Simulation summary

rock-salt HfC (Fm-3m), +1.5% shear strain between [001] and [110]; PBEsol; avg. NN distance rNN: 2.303 Å; minimum first-shell distance around Hf: 2.303 Å; longest Hf–X distance (X = first-shell neighbor): 2.303 Å
Si3N4, (0001) film, about 7 Å thick, with P for the outermost N; PBEsol; avg. NN distance rNN: 1.713 Å; thickness t measured between outermost atomic centres: 8.091 Å; distance from a substituted site to the nearest host atom in the film: 2.253 Å